Computed values

We ran r2SCAN with spin-orbit coupling on SrLa2Pb2As4 (P-3m1) and found that its signed inversion gap at the r2SCAN level (positive if normal, negative if inverted) is -0.10 eV.

When MgIn2Te4 (I-42m) is calculated with r2SCAN with spin-orbit coupling, the signed inversion gap at the r2SCAN level (positive if normal, negative if inverted) is 1.04 eV.

We ran r2SCAN with spin-orbit coupling on Li2InSb (Fm-3m) and found that its signed inversion gap at the r2SCAN level (positive if normal, negative if inverted) is -0.62 eV.

We ran r2SCAN with spin-orbit coupling on Na4AgAuBi2 (P-6m2) and found that its signed inversion gap at the r2SCAN level (positive if normal, negative if inverted) is -3.76 eV.